Q: What does r2SCAN meta-GGA give for tetragonal MgY<sub>3</sub>Al<sub>2</sub> [No. 123]?
A: The unit cell volume (6 atoms) is 148.1 Å³ and the volume per atom is 24.69 Å³.

Q: What does r2SCAN meta-GGA give for tetragonal Zr<sub>3</sub>Ag<sub>4</sub> [No. 139]?
A: The unit cell volume (Z = 2) is 273.4 Å³ and the volume per atom is 19.53 Å³.

Q: What does r2SCAN meta-GGA give for orthorhombic Hf<sub>2</sub>Zn<sub>2</sub>Al [No. 65]?
A: The unit-cell volume (Z = 2) is 172.5 Å³ and the volume per atom is 17.25 Å³.

Q: What does bond-order (force field) give for ZnTe [P6422] (remark: doubtful: it relaxed to a cell whose proportions differ from the given one's by over 8%)?
A: The conventional cell volume is 147.8 Å³ and the number of atoms in the cell is 6.

Q: What does DFT (PBEsol) give for ScGeNO2 [Imma]?
A: The volume of the conventional unit cell is 200.3 Å³ and the number of formula units Z is 4.

Q: What does TM give for tetragonal NbPd<sub>2</sub> [No. 139]?
A: The cell volume V (Z = 2) is 94.32 Å³.

Task: estimate the r2SCAN+rVV10 result for Sc3I5Br [P3m1].
Answer: unit cell volume (Z = 1) 289.4 Å³

Q: What does r2SCAN meta-GGA give for orthorhombic Zr<sub>6</sub>Pd<sub>7</sub>Sn<sub>10</sub> [No. 21]?
A: The cell volume V (Z = 4) is 2019 Å³.

Q: What does SevenNet-0 (machine-learned potential) give for tetragonal Ti<sub>4</sub>FePd<sub>3</sub> [No. 123]?
A: The unit cell volume (Z = 1) is 120.4 Å³ and the volume per atom is 15.05 Å³.

Q: What does DFT (PBEsol) give for In [Im-3m]?
A: The unit cell volume (2 atoms) is 51.52 Å³.

Task: estimate the HSE06 hybrid DFT result for tetragonal ZnAl<sub>2</sub>GeP<sub>4</sub> [No. 121].
Answer: unit cell volume (Z = 2) 325.3 Å³ and volume per atom 20.33 Å³

Q: What does SevenNet-0 (machine-learned potential) give for rhombohedral CsRb<sub>2</sub>BiF<sub>6</sub> [No. 146]?
A: The conventional cell volume (hexagonal axes) is 714.1 Å³ and the number of atoms in the cell is 30.

Q: What does r2SCAN+rVV10 give for monoclinic La<sub>2</sub>Cu<sub>2</sub>O<sub>5</sub> [No. 15]?
A: The volume of the conventional unit cell (36 atoms) is 453.2 Å³.

Q: What does r2SCAN meta-GGA give for cubic Mg<sub>6</sub>Bi<sub>2</sub>N [No. 225]?
A: The cell volume V is 731.9 Å³, the number of formula units Z is 4 and the volume per atom is 20.33 Å³.

Q: What does r2SCAN+D4 give for triclinic (C<sub>6</sub>H<sub>8</sub>O<sub>4</sub>)(Br<sub>2</sub>) [No. 2]?
A: The unit cell volume is 252.2 Å³ and the number of formula units Z is 1.

Task: estimate the rev-vdW-DF2 result for trigonal ordered SnSe<sub>0.5</sub>Te<sub>1.5</sub> [No. 156].
Answer: cell volume (6 atoms) 183.6 Å³

Task: estimate the MACE-MPA-0 (machine-learned potential) result for rhombohedral perovskite cesium germanium iodide.
Answer: cell volume (hexagonal axes) 691.2 Å³, number of atoms in the cell 15 and volume per atom 46.08 Å³

Q: What does r2SCAN meta-GGA give for tetragonal La<sub>2</sub>ScIr<sub>3</sub>Ge<sub>4</sub> [No. 115]?
A: The unit cell volume is 197.6 Å³ and the number of formula units Z is 1.

Q: What does r2SCAN+rVV10 give for tetragonal Li<sub>2</sub>PdPt [No. 139]?
A: The volume of the conventional unit cell is 106.9 Å³ and the number of formula units Z is 2.

Q: What does DFT (PBEsol) give for monoclinic SnSiGe<sub>5</sub>C [No. 8]?
A: The volume of the unit cell is 326.3 Å³ and the number of atoms in the cell is 16.

Q: What does DFT (PBEsol) give for orthorhombic ordered Rh<sub>3</sub>As<sub>0.5</sub>P<sub>1.5</sub> [No. 42]?
A: The unit cell volume is 559.7 Å³, the number of atoms in the cell is 40 and the volume per atom is 13.99 Å³.

Q: What does PET-OMat-S+D3(BJ) (machine-learned potential) give for monoclinic In<sub>4</sub>S<sub>3</sub>Te<sub>3</sub> [No. 8]?
A: The unit-cell volume is 543.4 Å³ and the number of formula units Z is 2.

Q: What does DFT (PBEsol) give for orthorhombic ordered ScTa<sub>0.5</sub>Nb<sub>0.5</sub>O<sub>4</sub> [No. 30]?
A: The volume of the conventional unit cell (24 atoms) is 274.8 Å³.

Task: estimate the HSE06 hybrid DFT result for Y4ZrTiZn6 [C2/m].
Answer: unit cell volume 508.8 Å³ and number of formula units Z 2

Task: estimate the PET-MAD-S 1.6 (machine-learned potential) result for InGaAl4Sb6 [#156].
Answer: cell volume (12 atoms) 363.4 Å³

Task: estimate the DFT (PBEsol) result for triclinic PdAu<sub>2</sub>Sn<sub>4</sub> [No. 2].
Answer: unit-cell volume 157.9 Å³ and number of formula units Z 1

Task: estimate the r2SCAN meta-GGA result for orthorhombic Ta<sub>3</sub>N<sub>4</sub> [No. 62].
Answer: unit-cell volume 288.1 Å³, number of formula units Z 4 and volume per atom 10.29 Å³

Task: estimate the r2SCAN meta-GGA result for cubic Sc<sub>2</sub>OsZn [No. 225].
Answer: cell volume 274.9 Å³, number of formula units Z 4 and volume per atom 17.18 Å³

Q: What does r2SCAN meta-GGA give for orthorhombic Fe<sub>2</sub>Co<sub>3</sub>Ni [No. 65]?
A: The unit cell volume is 134.0 Å³ and the number of atoms in the cell is 12.

Q: What does PET-OMat-S (machine-learned potential) give for orthorhombic In<sub>2</sub>GaSbN<sub>4</sub> [No. 38]?
A: The cell volume V (Z = 2) is 243.6 Å³.

Task: estimate the r2SCAN+rVV10 result for monoclinic SiH [No. 11].
Answer: volume of the conventional unit cell 113.8 Å³ and number of atoms in the cell 8

Q: What does HSE06 hybrid DFT give for rhombohedral YZnGaO<sub>4</sub> [No. 160]?
A: The unit cell volume (hexagonal axes, Z = 3) is 258.3 Å³.